CsCdTlCl6 (space group P312), +1.5% biaxial strain in the (0001) plane by r2SCAN meta-GGA → cell volume per atom 35.3 Å3/atom
Nb₄Mn₄Ni₄GaSi₃ (space group P-43m) by MACE-MPA-0 (machine-learned potential) → cell volume per atom 13.0 Å3/atom
Sc₄CSe₃ (space group Cmmm) by SG4 → cell volume per atom 17.8 Å3/atom
NiPdGa (space group Pnma) by r2SCAN+rVV10 → cell volume per atom 13.0 Å3/atom
Fe₃Al (space group Fm-3m) by WC → cell volume per atom 11.5 Å3/atom
Ba2NpMoO6 (space group I4/m) by r2SCAN+U → cell volume per atom 15.2 Å3/atom
Sc₄Zr₅ (space group I4/mmm) by r2SCAN meta-GGA → cell volume per atom 23.8 Å3/atom
Ag3NpCl7 (space group Cm) by r2SCAN+rVV10 → cell volume per atom 27.1 Å3/atom
Sr₂Mo₀.₅Ru₀.₅O₄ (space group Immm), random alloy by r2SCAN+U (remark: One of its two starts of the spins gave no result, and may have been far lower, so its energies are only upper limits) → cell volume per atom 14.0 Å3/atom
MnBeZn₂O₄ (space group I-42m) by r2SCAN+rVV10 → cell volume per atom 10.5 Å3/atom
YMgPdIn (space group F-43m) by r2SCAN meta-GGA → cell volume per atom 21.3 Å3/atom
NaLaTi2O6 (space group P4/mmm) by DFT (PBEsol) → cell volume per atom 11.6 Å3/atom